First-principles data

NaCdSn [Imm2] by Eliashberg theory (on r2SCAN's linear response, with PBEsol's spin-orbit correction) -> coherence length without defects in r2SCAN, with any correction for spin-orbit coupling 196 nm, product of λ and the phonons' mean square energy in r2SCAN, with any correction for spin-orbit coupling 40 meV², logarithmic mean energy of the phonons that couple 4.4 meV